- Cu3Au-type Zr3In: r2SCAN meta-GGA mean interband contribution to Im ε between 800 and 2500 nm 49.6, ⟨σ_abs⟩/V over the 700–1350 nm band for a small sphere in H₂O 4.5 μm² per μm³, ⟨σ_abs⟩/V over the 400–700 nm band for a small sphere in H₂O 15.0 μm² per μm³